DFT results

compound  symmetry  case  lab value  functional  computed band gap [eV]
CaSc2Pt3  P4/mmm  -  -  hybrid DFT (HSE06)  0.00
zinc-blende mercury selenide  -  under biaxial strain of +2% in the (110) plane, other dimensions fixed  unstrained HgSe (F-43m): band gap = 0.0 eV (zero-gap material)  DFT (LDA)  0.00
Bi0.2Sb1.8Te3  R-3m  random alloy  -  hybrid DFT (HSE06)  0.45
Ca6AuN3Br2  P-3m1  -  -  hybrid DFT (HSE06)  1.60
Zr3AlO  Cmcm  (001)-plane biaxial strain: +1%  -  HSE12  0.00
ordered Ge2.5Si2.5C2  R3m  under an applied pressure of 6 GPa  -  DFT-PBEsol  0.00
Ta3SiO6  R-3m  -  -  hybrid DFT (HSE06)  1.01
Nb4W3Mo2  P-3m1  -  -  TM  0.00